{"compound": "dysprosium monobismuthide (DyBi)", "space_group": "Fm-3m, no. 225", "method": "r2SCAN", "remark": "4f moments left out", "total magnetic moment [μB per formula unit]": 0.00}
{"compound": "AlNi8", "space_group": "I4/mmm, no. 139", "method": "SCAN+rVV10", "magnetic moment [μB/formula unit]": 4.15}
{"compound": "MoV2N3", "space_group": "P-6m2, no. 187", "method": "r2SCAN", "magnetic moment [μB per formula unit]": 0.00}
{"compound": "TbPdTl", "space_group": "P-62m", "method": "PBE", "remark": "4f moments left out", "total magnetic moment per formula unit [μB]": 0.00}
{"compound": "Ca2EuWO6", "space_group": "R3", "method": "r2SCAN", "magnetic moment per formula unit [μB]": 7.0}
{"compound": "K2AgO4N", "space_group": "Pca21, no. 29", "method": "r2SCAN", "net magnetic moment [μB/formula unit]": 0.00}
{"compound": "germanium(IV) selenide (GeSe2)", "space_group": "I41/acd, no. 142", "method": "HSE06+D3", "magnetic moment per formula unit [μB]": 0.00}
{"compound": "GaVFe2", "space_group": "Fm-3m, no. 225", "method": "r2SCAN", "total magnetic moment [μB per formula unit]": 0.00}
{"compound": "AgCs2SbSe4", "space_group": "P-1, no. 2", "method": "r2SCAN+rVV10", "magnetic moment per formula unit [μB]": 0.00}
{"compound": "V2SSe2Te", "space_group": "P3m1, no. 156", "method": "rVV10", "remark": "another spin order may be lower", "magnetic moment [μB per formula unit]": 1.96}
{"compound": "diniobium trioxide (Nb2O3)", "space_group": "C2/c, no. 15", "method": "r2SCAN", "magnetic moment [μB per formula unit]": 0.00}
{"compound": "ErSiBO5", "space_group": "P21/c, no. 14", "method": "r2SCAN", "remark": "4f moments left out", "net magnetic moment per formula unit [μB]": 0.00}
{"compound": "Cu2LiSe2", "space_group": "P-421m, no. 113", "method": "r2SCAN", "net moment per formula unit [μB]": 0.00}
{"compound": "sodium bismuth disulfide (NaBiS2)", "space_group": "P41212, no. 92", "method": "r2SCANh", "net magnetic moment per formula unit [μB]": 0.00}
{"compound": "Mn3BeO6", "space_group": "R3, no. 146", "method": "PBEsol+SOC", "remark": "another spin order may be lower", "magnetic moment [μB per formula unit]": 1.0}
{"compound": "NiCsSi3O8", "space_group": "C2, no. 5", "method": "PBE+U", "net magnetic moment [μB per formula unit]": 0.00}